Computed values

[r2SCAN] BiHf2Rh2Sb in Pm, monoclinic: E(VB) − E(VB−1) = 0.00 eV
[r2SCAN] O14Os3Sn15 in Cm, monoclinic: E(VB) − E(VB−1) = 0.00 eV
[r2SCAN] Sr3NbN3 in P63/m: E(VB) − E(VB−1) = 0.00 eV
[r²SCAN+rVV10] AgBaNaSe4Sn in I-4, tetragonal: E(VB) − E(VB−1) = 1.06 eV